First-principles data

With dielectric-dependent PBE0, we obtain for the 1L MoSe2–a-HfO1.71N0.19 interface (remark: a learned potential made the glass; this method failed its lab check) a computed dielectric film band gap (E_g) of 5.295 eV.